First-principles data

crystal & symmetry & functional & result \\
\hline
Rb$_2$CuCl$_3$ & Pnma & r²SCAN+rVV10 & modulus of elasticity in shear 11.5 GPa; Young's modulus 29.6 GPa; Poisson's ratio σ 0.29; density 3.42 g/cm^3; bulk modulus of elasticity 23.5 GPa; universal anisotropy 0.32 \\
Ti$_6$TaBi & Amm2 & r2SCAN & modulus of elasticity in shear 40.3 GPa; Young's modulus 108 GPa; Poisson's ratio σ 0.34; density 7.68 g/cm^3; bulk modulus of elasticity 111 GPa; universal anisotropy 2.0 \\
Ta$_2$Nb$_3$O$_{12}$ & Pbcn & r2SCAN & modulus of elasticity in shear 29 GPa; Young's modulus 75 GPa \\
Zn$_5$In$_2$Te$_8$ & I$\bar{4}$m2 & r²SCAN+rVV10 & modulus of elasticity in shear 21.1 GPa; Young's modulus 54.1 GPa; Poisson's ratio σ 0.28; density 5.70 g/cm^3; bulk modulus of elasticity 41.5 GPa; universal anisotropy 0.75 \\
Co$_7$Ir & Fm$\bar{3}$m & r2SCAN & modulus of elasticity in shear 106 GPa; Young's modulus 272 GPa; Poisson's ratio σ 0.29; density 10.9 g/cm^3; bulk modulus of elasticity 211 GPa; universal anisotropy 1.3 \\
Ba$_4$Se$_3$ & R$\bar{3}$m & r²SCAN+rVV10 & modulus of elasticity in shear 9.8 GPa; Young's modulus 26.3 GPa; Poisson's ratio σ 0.34; density 4.52 g/cm^3; bulk modulus of elasticity 27.6 GPa; universal anisotropy 1.1 \\
Ti2BC & C2/m & LDA & modulus of elasticity in shear 168 GPa; Young's modulus 402 GPa \\
Zr$_4$InN & P2/m & r2SCAN & modulus of elasticity in shear 54.6 GPa; Young's modulus 142 GPa; Poisson's ratio σ 0.30; density 6.98 g/cm^3; bulk modulus of elasticity 121 GPa; universal anisotropy 0.87 \\
Nb$_8$Al & Fmmm & r2SCAN & modulus of elasticity in shear 48.9 GPa; Young's modulus 134 GPa; Poisson's ratio σ 0.37; density 7.98 g/cm^3; bulk modulus of elasticity 170 GPa; universal anisotropy 0.06 \\
Bi$_3$AsTe$_6$ & Pm & r²SCAN+rVV10 & modulus of elasticity in shear 18 GPa; Young's modulus 45 GPa \\
TiNiRh4Zn2 & P4/mmm & r2SCAN & modulus of elasticity in shear 89.9 GPa; Young's modulus 236 GPa; Poisson's ratio σ 0.31; density 10.1 g/cm^3; bulk modulus of elasticity 212 GPa; universal anisotropy 0.46 \\
Li3P11 & Cm & r²SCAN+rVV10 & modulus of elasticity in shear 23 GPa; Young's modulus 57 GPa \\
TaReSi$_4$ & P6$_4$22 & r2SCAN & modulus of elasticity in shear 153 GPa; Young's modulus 374 GPa \\
La$_5$GaBi$_2$ & Pbam & r²SCAN+rVV10 & modulus of elasticity in shear 23.4 GPa; Young's modulus 59.7 GPa; Poisson's ratio σ 0.28; density 7.34 g/cm^3; bulk modulus of elasticity 44.6 GPa; universal anisotropy 0.63 \\
HfTiZn17 & R3m & r2SCAN & modulus of elasticity in shear 63.3 GPa; Young's modulus 158 GPa; Poisson's ratio σ 0.25; density 8.05 g/cm^3; bulk modulus of elasticity 105 GPa; universal anisotropy 0.02 \\
Na2S & Pnma & r2SCAN & modulus of elasticity in shear 14 GPa; Young's modulus 37 GPa \\
alpha-BaZn2As2 & Pnma & r²SCAN+rVV10 & modulus of elasticity in shear 36 GPa; Young's modulus 91 GPa \\
Co$_4$CuAl$_5$ & P4/mmm & r2SCAN & modulus of elasticity in shear 113 GPa; Young's modulus 276 GPa; Poisson's ratio σ 0.23; density 6.17 g/cm^3; bulk modulus of elasticity 168 GPa; universal anisotropy 0.57 \\
SrSn3Te4 & Cmmm & r²SCAN+rVV10 & modulus of elasticity in shear 25.3 GPa; Young's modulus 63.6 GPa; Poisson's ratio σ 0.26; density 5.94 g/cm^3; bulk modulus of elasticity 43.5 GPa; universal anisotropy 2.9 \\
Cr2Ni6Pd & C2/m & r2SCAN & modulus of elasticity in shear 91.0 GPa; Young's modulus 235 GPa; Poisson's ratio σ 0.29; density 9.05 g/cm^3; bulk modulus of elasticity 189 GPa; universal anisotropy 0.95 \\
SrCuGe3 & I4mm & r²SCAN+rVV10 & modulus of elasticity in shear 38 GPa; Young's modulus 97 GPa \\
Cs$_3$BS$_3$ & P2$_1$/c & r²SCAN+rVV10 & modulus of elasticity in shear 8.5 GPa; Young's modulus 22.0 GPa; Poisson's ratio σ 0.29; density 3.70 g/cm^3; bulk modulus of elasticity 16.2 GPa; universal anisotropy 0.98 \\
Cs2NaP3O9 & P213 & r2SCAN & modulus of elasticity in shear 13 GPa; Young's modulus 33 GPa \\
Hf3Zr5N2 & Ibam & r2SCAN & modulus of elasticity in shear 49.5 GPa; Young's modulus 132 GPa; Poisson's ratio σ 0.33; density 9.02 g/cm^3; bulk modulus of elasticity 129 GPa; universal anisotropy 2.3 \\